Simulation summary

As measured, GdN (Fm-3m) has a saturation moment per atom of 3.5 μB. Within DFT-r2SCAN, hexagonal gadolinium nitride (GdN) [P63/mmc, #194] is found to have a magnetic moment of 3.50 μB/atom.
Within DFT-r2SCAN, tetragonal MnMg2F6 [P42/mnm, #136] (remark: the magnetic order is undecided) is found to have a magnetic moment of 0.56 μB/atom.
Within DFT-r2SCAN, trigonal CrTiAs2 [P-3m1, #164] is found to have a magnetic moment of 0.00 μB/atom.
Within DFT-PBE, Mg2Tb Laves phase (remark: 4f moments left out) is found to have a magnetic moment of 0.00 μB/atom.
TlNbO3 [Ima2] was studied in DFT-r2SCAN, where its magnetic moment equals 0.00 μB/atom.
orthorhombic InLuCsAsTe2 [Cmcm, #63] was studied in r²SCAN+rVV10, where its magnetic moment equals 0.00 μB/atom.
Cd3SnTe [P3m1] was studied in r²SCAN+rVV10, where its magnetic moment equals 0.00 μB/atom.
Within DFT-r2SCAN, BaSrSi2O6 [P21] is found to have a magnetic moment of 0.00 μB/atom.
Within DFT-r2SCAN, orthorhombic Hf2TbNaO6 [Imm2, #44] (remark: 4f moments left out) is found to have a magnetic moment of 0.00 μB/atom.
Within DFT-r2SCAN, hexagonal sodium arsenide (Na3As) [P63cm, #185] is found to have a magnetic moment of 0.00 μB/atom.
tetragonal UThAs2 [P4/mmm, #123] was studied in DFT-r2SCAN, where its magnetic moment equals 0.00 μB/atom.
monoclinic Re2AsO6 [C2/c, #15] was studied in DFT-r2SCAN, where its magnetic moment equals 0.00 μB/atom.